First-principles data

CaZn3O4 (R-3m, #166) was studied in r²SCAN, where its conventional cell volume (hexagonal axes, 24 atoms) equals 256.4 Å³.
AgAu5O4 (C2/m, #12) was studied in AM05, where its conventional cell volume equals 316.4 Å³ and its number of atoms in the cell equals 20.
rhombohedral Bi2Se3 was studied in r2SCAN+D3(BJ), where its conventional cell volume (hexagonal axes) equals 434.9 Å³ and its number of atoms in the cell equals 15.
Within HSE06+D3, PtSnS4 (P2/m, #10) is found to have a conventional cell volume (Z = 1) of 117.3 Å³.